First-principles data

MnRuPdAl [F-43m, cubic], on the lattice of MnRuNiAl by HSE06 hybrid DFT -> lowest zone-center optical phonon frequency (negative if imaginary) 220.0 cm⁻¹